Simulation summary

According to r2SCAN meta-GGA, orthorhombic ordered Sc7Zr0.5Ti0.5 in Amm2 has an energy above the convex hull of 25 meV/atom, a cohesive energy Ec of 4.15 eV/atom, a DOS(EF) of 0.88 per eV per atom, a γ_band of 16.64 mJ/(mol K²) and a density ρ of 3.28 g/cm^3. According to r2SCAN meta-GGA, tetragonal La2Cu3Zn5 in P-4m2 has an energy above the convex hull of 60 meV/atom, a cohesive energy Ec of 2.95 eV/atom, a DOS(EF) of 0.70 per eV per atom, a γ_band of 16.4 mJ/(mol K²) and a density ρ of 7.15 g/cm^3. At the r2SCAN meta-GGA level, trigonal BaLa2Co in P-3m1 shows an energy above the convex hull of 86 meV/atom, a cohesive energy Ec of 3.61 eV/atom, a DOS(EF) of 0.68 per eV per atom, a γ_band of 6.44 mJ/(mol K²) and a density ρ of 5.31 g/cm^3. At the r2SCAN meta-GGA level, tetragonal La2Pd3CuSb4 in P-4m2 shows an energy above the convex hull of 20 meV/atom, a cohesive energy Ec of 4.29 eV/atom, a DOS(EF) of 0.33 per eV per atom, a γ_band of 7.8 mJ/(mol K²), a density ρ of 8.38 g/cm^3 and a DFT+SOC formation energy of -0.859 eV/atom. According to r2SCAN meta-GGA, CaMg3Ag2 in P63/mmc has an energy above the convex hull of 34 meV/atom, a cohesive energy Ec of 2.34 eV/atom, a DOS(EF) of 0.39 per eV per atom, a γ_band of 5.52 mJ/(mol K²) and a density ρ of 4.08 g/cm^3. At the r2SCAN meta-GGA level, Au7Ga3Sn in C2/m shows an energy above the convex hull of 109 meV/atom, a cohesive energy Ec of 3.29 eV/atom, a DOS(EF) of 0.30 per eV per atom, a γ_band of 7.7 mJ/(mol K²), a density ρ of 13.35 g/cm^3 and a DFT+SOC formation energy of -0.041 eV/atom. At the r2SCAN meta-GGA level, tetragonal ZrPd7Sb2 in I4/mmm shows an energy above the convex hull of 32 meV/atom, a cohesive energy Ec of 4.52 eV/atom, a DOS(EF) of 0.32 per eV per atom, a γ_band of 7.5 mJ/(mol K²), a density ρ of 9.97 g/cm^3 and a DFT+SOC formation energy of -0.568 eV/atom. According to r2SCAN meta-GGA, hexagonal SrAuAs in P6_3/mmc has an energy above the convex hull of 0.0 meV/atom, a cohesive energy Ec of 3.76 eV/atom, a DOS(EF) of 0.03 per eV per atom, a γ_band of 0.24 mJ/(mol K²), a density ρ of 8.03 g/cm^3 and a DFT+SOC formation energy of -1.068 eV/atom.